First-principles data

Formula	Symmetry	Functional	Result
trigonal V$_3$TeCl$_7$	P3m1, no. 156	HSE06 hybrid DFT	calculated E$_g$^dir 2.24 eV; calculated band gap including spin-orbit coupling 2.14 eV
tetragonal Ba$_2$LaZn$_2$TaO$_8$	P4/mmm, no. 123	r2SCAN meta-GGA	calculated E$_g$^dir 1.97 eV; calculated band gap including spin-orbit coupling 0.26 eV
monoclinic KNa$_4$SbO$_5$	C2/m, no. 12	HSE06 hybrid DFT	calculated E$_g$^dir 3.26 eV; calculated band gap including spin-orbit coupling 2.95 eV; calculated lowest direct energy gap with spin–orbit effects 3.26 eV
tetragonal Hf$_2$Pt$_2$AlSb	I-42d, no. 122	HSE06 hybrid DFT	calculated E$_g$^dir 1.35 eV; calculated band gap including spin-orbit coupling 1.24 eV; calculated lowest direct energy gap with spin–orbit effects 1.24 eV
Tl2BeCl4	Pnma	HSE06 hybrid DFT	calculated E$_g$^dir 5.05 eV; calculated band gap including spin-orbit coupling 4.63 eV
monoclinic HgTcF$_6$	C2/m, no. 12	HSE06 hybrid DFT	calculated E$_g$^dir 3.41 eV
monoclinic Ba$_2$Ag(BO$_3$)$_2$	C2/m, no. 12	HSE06 hybrid DFT	calculated E$_g$^dir 2.06 eV
rhombohedral Na$_3$PSe$_3$S	R3c, no. 161	HSE06 hybrid DFT	calculated E$_g$^dir 2.28 eV; calculated band gap including spin-orbit coupling 2.25 eV
rhombohedral NaZnHSe	R-3m, no. 166	r2SCAN meta-GGA	calculated E$_g$^dir 2.75 eV
monoclinic K$_2$NaYCl$_6$	P2$_1$/c, no. 14	HSE06 hybrid DFT	calculated E$_g$^dir 6.86 eV; calculated band gap including spin-orbit coupling 6.84 eV
orthorhombic K$_2$MgS$_2$	Ibam, no. 72	HSE06 hybrid DFT	calculated E$_g$^dir 4.16 eV
monoclinic Zn$_2$(BF$_4$)As	Cc, no. 9	HSE06 hybrid DFT	calculated E$_g$^dir 3.86 eV; calculated band gap including spin-orbit coupling 3.58 eV
monoclinic GeSi$_2$O$_6$	C2/c, no. 15	HSE06 hybrid DFT	calculated E$_g$^dir 6.76 eV; crystallographic density D$_x$ 2.79 g/cm^3; decomposition energy (negative if stable) 21 meV/atom
SrHgNpBr6	#149	HSE06 hybrid DFT	calculated E$_g$^dir 1.16 eV
tetragonal FrNa$_2$AsS$_4$	I-42m, no. 121	HSE06 hybrid DFT	calculated E$_g$^dir 3.31 eV; calculated band gap including spin-orbit coupling 3.19 eV; calculated lowest direct energy gap with spin–orbit effects 3.29 eV
Sr2LaInSe5	Cmc21	HSE06 hybrid DFT	calculated E$_g$^dir 2.14 eV; calculated band gap including spin-orbit coupling 2.05 eV